Task: estimate the PBEsol result for Ta2Y2O9 in C2/m, #12.
Answer: volume of the conventional unit cell 355.7 Å³, number of atoms in the cell 26 and volume per atom 13.68 Å³

Task: estimate the r2SCAN result for AlZnYLa in F-43m, #216.
Answer: volume of the conventional unit cell 405.3 Å³, number of atoms in the cell 16 and volume per atom 25.33 Å³